We ran MACE-MPA-0+D3(BJ) (machine-learned potential) on a sheet of Bi2SSe2 (R-3m) (1 layer) and found that its cleavage energy is 0.36 J/m2. We ran PET-OMAD-S (machine-learned potential) on In4 P3 Sb1 (P-43m, no. 215) and found that its ΔE_f is -0.13 eV atom⁻¹.